Calculated properties

[DFT (r2SCAN)] Co1 Ni1 (R-3m): net moment = 2.53 μB/formula unit
[r2SCAN+U] calcite-type chromium(III) borate (remark: the magnetic order is undecided): net moment per formula unit = 3.0 μB
[DFT (r2SCAN)] Lu2Zn2O5 (Pca21): total spin moment = 0.00 μB per formula unit
[DFT-PBEsol] D03 trimanganese silicide (remark: in its own antiferromagnetic order): magnetic moment = 0.00 μB per formula unit
[DFT (LDA)] Co1 Ni1 Pt2 (Pmmm): net magnetic moment = 3.26 μB per formula unit
[PBE+D3(BJ)] 1T-vanadium ditelluride (P-3m1) (remark: other calculations of this phase find no net moment): magnetic moment = 0.73 μB/formula unit
[r2SCANh] YNiO₃ (yttrium nickelate) (P2₁/c): total spin moment = 1.0 μB/formula unit
[DFT (r2SCAN)] LiPd (P-6m2): net moment = 0.00 μB/formula unit
[DFT (LDA)] Co1 Fe2 Pt2 (I4mm) (remark: another spin order may be lower): net moment per formula unit = 7.44 μB
[r2SCAN+U] KCuPO₄ (potassium copper phosphate) (Cmce): net magnetic moment = 0.00 μB per formula unit
[DFT (r2SCAN)] cubic Laves phase LuIr₂: net magnetic moment = 0.00 μB per formula unit
[r2SCAN+rVV10] Ag4 As1 Cd2 In7 Li6 S16 Se4 (I-4): total moment μ_tot = 0.00 μB per formula unit